Calculated properties

1. Ag₂HgGeSe₃S (Cm): r2SCAN+rVV10 volume 24.9 A^3/atom